OFR2 predicts that a S substitutional on Se (site 3 of 7) in Mo3Se7TeTi (P1, no. 1) (1 in 14) has a DOS within ~0.4 eV of E_F of 0.374 states/eV per atom.

HSE06 hybrid DFT predicts that an Al substitutional on Ge in Cu2GeS2Te2Zn (Fmm2, no. 42) (1 in 4) has a DOS within ~0.4 eV of E_F of 0.125 states/eV per atom.

r2SCAN meta-GGA predicts that ScZr3N4 (Pm-3m) has a DOS within ~0.4 eV of E_F of 0.300 states/eV per atom.

DFT-LDA gives MgNiPdSc (F-43m, no. 216) a DOS within ~0.4 eV of E_F of 0.621 states/eV per atom.

r2SCAN meta-GGA gives TaNb3Ni8Cu4 (Fmm2) (at 10 GPa) a DOS within ~0.4 eV of E_F of 0.556 states/eV per atom.

r2SCAN meta-GGA predicts that a neutral Zr-on-Hf antisite defect (site 1 of 2) in C7Hf4Zr3 (R-3m, no. 166) (42-atom cell) has a DOS within ~0.4 eV of E_F of 0.133 states/eV per atom.

mBEEF gives CoGaMnTi (F-43m, no. 216) (remark: doubtful) a DOS within ~0.4 eV of E_F of 0.917 states/eV per atom, a spin polarisation in the vicinity of the Fermi level of -43.71 % and a largest single-site spin moment (m_max) of 3.160 μB.

DFT (PBEsol) predicts that Mo substituting for Mn (site 3 of 3) in Mn7Fe9 (Pm-3m) (1 in 14) has a DOS within ~0.4 eV of E_F of 1.240 states/eV per atom, a spin polarisation in the vicinity of the Fermi level of 53.06 %, a cell spin magnetic moment of 50.25 μB and a largest single-site spin moment (m_max) of 2.256 μB.